When H₄SnNI₃ (R3) is calculated with GGA-PBEsol, the lowest ω_opt(Γ) (< 0 if imaginary) is 37.50 1/cm and the mean electronic dielectric constant ε_∞ is 6.379.
We ran GGA-PBEsol on CuAgPS₄ (I-4) (-1.5% biaxial strain in the (001) plane) and found that its lowest ω_opt(Γ) (< 0 if imaginary) is 53.98 1/cm.
We ran r²SCAN on Ir₂Sc₃Y₂ (C2/m) and found that its worst-axis ρ_0λ is 46.6 ×10⁻¹⁶ Ω m².
We ran r²SCAN on Y3CoGa3 (C2/m) and found that its Y 4d orbital occupancy per atom is 2.0, its DOS-weighted average of E − E_F over occupied Y 4d states is -1.78 eV, its Co 3d orbital occupancy per atom is 7.7, its DOS-weighted average of E − E_F over occupied Co 3d states is -2.03 eV, its Ga 4s orbital occupancy per atom is 1.1 and its DOS-weighted average of E − E_F over occupied Ga 4s states is -6.36 eV.
We ran HSE on a Zn-on-Ag antisite in kesterite ZnAg₂GeS₄ (I-4) (site 2a at 0 0 0) (remark: further charges may be stable) and found that its (1+/0) level relative to the valence band maximum is 2.13 eV and its donor ionization energy (1+/0) is 0.03 eV.
We ran GGA-PBEsol on AgRuSr₂Si₂ (P-4m2) and found that its electronic density of states near the Fermi level (within about 0.2 eV) is 0.527 states/eV per atom, its isotropic shear modulus μ (Hill approximation) is 24.95 GPa, its E_VRH is 57.68 GPa, its elastic modulus C11 is 90.93 GPa, its elastic modulus C12 is 22.64 GPa and its elastic modulus C13 is 21.71 GPa.
When SrAg7Al5 (Imm2) is calculated with r²SCAN, the real dielectric function ε_1(633 nm) is -13 and the imaginary part of the dielectric function at 633 nm is 21.
We ran r²SCAN on Fr2(O2)F6 (P1) and found that its splitting of the top two valence bands is 0.28 eV.
We ran r²SCAN with HSE06 band edges on a H interstitial defect in ZnAgNaF₄ (Imma) (in the growth that favours it most) and found that its defect formation enthalpy with the Fermi energy at midgap is 1.55 eV.
We ran r²SCAN on CuPdTiZr (P4mm) and found that its K_0 is 140 GPa.
When IrNa₂Rb₂O₄ (P2₁/c) is calculated with r²SCAN, the average net Bader charge per Rb atom is 0.82 e, the average net Bader charge per Na atom is 0.86 e, the average net Bader charge per Ir atom is 1.36 e and the average net Bader charge per O atom is -1.18 e.
When amorphous Se₉₄Sb₆ is calculated with r²SCAN with HSE06's shift (remark: a learned potential made the glass), the refractive index (1550 nm) is 2.810.
We ran r²SCAN+rVV10 on Y₄GeBi₂ (I-42d) and found that its yttrium site moment is 0.21 μB, its germanium site moment is -0.06 μB and its bismuth site moment is -0.04 μB.
When AlOsMn (P4/nmm) is calculated with r²SCAN, the average volume per atom is 12.5 Å3/atom.
When NiPt₂Ge (Fmmm) is calculated with r²SCAN, the unscreened Drude plasma energy is 1.81 eV, the minimum principal-axis bare plasma energy ħω_p,min is 1.73 eV, the lowest plasmon frequency is 16.84 eV, the solar absorptivity of the opaque material is 40 %, the VLT (10 nm film) is 15 % and the width of the photon-energy range with hyperbolic dispersion is 0.00 eV.
When VLiNa₂O₄ (Pmn2₁) is calculated with r²SCAN shifted to the HSE06 gap, the refractive index n along [100] at λ = 589 nm is 1.78, the n_b(589 nm) is 1.77 and the refractive index along the c axis at 589 nm is 1.78.